First-principles data

Formula  Symmetry  Method  Result
MgHf4Ir5  P4/mmm  DFT-r2SCAN  field gradient Vzz (Mg) -0.04 ×10²¹ V/m²
YTa2Ru3  P4/mmm  DFT-r2SCAN  field gradient Vzz (Y) -8.85 ×10²¹ V/m²; field gradient's asymmetry (Y) 0.00; field gradient Vzz (Ta) 5.57 ×10²¹ V/m²; field gradient's asymmetry (Ta) 0.00; quadrupole coupling size (Ta) 427 MHz; highest NQR line (Ta) 91.5 MHz